First-principles data

- ZrNbTe3 in C2/m: DFT-HSE06 calculated VBM–CBM gap 0.0 eV
- BaGeSe2 in Pmc21: r2SCAN+rVV10 centroid of the Ba-projected phonon DOS 93 cm^-1, centroid of the Ge-projected phonon DOS 136 cm^-1, centroid of the Se-projected phonon DOS 123 cm^-1
- IrB in Cmcm, neutral Ir vacancy, Ir-rich: DFT-r2SCAN formation energy before relaxation 3.68 eV, change in net magnetic moment 0.0 μ_B
- orthorhombic Cd1 S2 Se1 Zn2 in Imm2: PET-OMat-S (machine-learned potential) heat of formation -0.7 eV/atom
- tetragonal C1 Cr1 La1 in P4/nmm: r2SCAN+rVV10 plasma frequency ωp 3.58 eV, Fermi velocity vF (rms) 3.57 ×10⁵ m/s, figure of merit ρ0λ 14.5 ×10⁻¹⁶ Ω m², lowest plasma frequency ωp 1.95 eV, highest plasma frequency ωp in any direction 4.16 eV, resistivity × MFP along the best axis 10.9 ×10⁻¹⁶ Ω m²
- monoclinic La6 P2 Sb3 Te1 in C2/m: r2SCAN+rVV10 resistivity–mean free path product along the worst axis 56.6 ×10⁻¹⁶ Ω m²
- hexagonal H1 Lu1 S1 in P6̄m2, on the lattice of YSH: DFT (LDA) calculated Eg (direct) 1.754 eV
- orthorhombic Li2 O7 P2 Pd1 in Imma, at 300 K: DFT-r2SCAN cubic anharmonic force as a percentage of the harmonic force at classical thermal displacements 14, four-phonon percentage of the total scattering rate of heat-carrying phonons 14, Wigner coherence term as a percentage of total κL 7
- LaCuOSe in P4/nmm: a fit to the RPA's screening (on r2SCAN's bands) inverse screening radius 1.35 Å⁻¹
- AgBi3O6 in P2/m, (10-1) surface, ending in half a plane of Bi over 2 O: DFT-r2SCAN surface formation energy 0.4 J m⁻²
- Li2CuNiF6 in P21/c: r2SCAN+U average Bader volume per Li atom 3.1 Å^3, average Bader volume per Cu atom 9.0 Å^3, average Bader volume per Ni atom 8.7 Å^3, average Bader volume per F atom 12.7 Å^3
- Mg2Te2O7 in Cm, Te vacancy, site 2a at 0.72 0 0.37: r2SCAN with HSE06 band edges unpaired-electron count n_unp at a net charge of +1 1, unpaired-electron count n_unp at a net charge of -1 1, unpaired-electron count n_unp at a net charge of -2 0.00